formula  system  theory  computed band gap [eV]  measured
B3 beryllium sulfide  uniaxial strain ε = +0.5% along [110]  HSE06@PBE  4.02  unstrained BeS (F-43m): band gap 5.5 eV